DFT results

r2SCAN+rVV10 predicts that ZrW2(110) [Fd-3m] on CdSe(110) [F-43m] has a shortest distance across of 2.60 Å and an interface dipole of -0.26 eV.
r2SCAN+rVV10 with HSE06 band edges gives a KHgF3(110) [Pm-3m]/ZnSe(110) [F-43m] heterostructure a valence offset (film less substrate) of -1.10 eV and a conduction offset (film less substrate) of -1.28 eV.
DD-RSH-CAM predicts that SnSiO4 (space group Cmmm) (+3% biaxial strain in the (010) plane) has a calculated band gap of 4.56 eV.
DFT-r2SCAN gives AgCaMg2 (space group P4/nmm, no. 129) a mean Bader charge (Ca) of 1.34 e, a mean Bader charge (Mg) of 0.67 e and a mean Bader charge (Ag) of -2.68 e.